Computed values

Within r²SCAN, Ag8Sb (I4/mmm) is found to have an E$_{form}$ of 0.0 eV/atom. Within optB88-vdW, half-Heusler SnIrNb (remark: without LO-TO splitting) is found to have a highest optical phonon frequency at Γ of 192 cm^-1. Within r²SCAN+U, TaSn$_2$MnO$_8$ (Cmmm) is found to have a density ρ of 7.19 g/cm3 and a ΔE$_f$ with SOC of -2.304 eV/atom. The point defect F$_{Se}$ in Zn$_2$SeS (P3m1) (in the growth limit that most favours this defect) was studied in r²SCAN with HSE06 band edges, where its formation energy E$_f$ of the defect with charge +1 for a Fermi level at the top of the valence band equals -0.47 eV, its formation energy E$_f$ of the defect with charge -1 for a Fermi level at the top of the valence band equals 3.69 eV and its formation energy E$_f$ of the defect with charge -2 for a Fermi level at the top of the valence band equals 7.11 eV.